Simulation summary

At the DFT-r2SCAN level, Fe2AlSi (P4/mmm) shows a unit cell volume (4 atoms) of 43.06 Å³. According to PBE0, skutterudite Ru4LaP12 has a unit cell volume (Z = 2) of 518.2 Å³.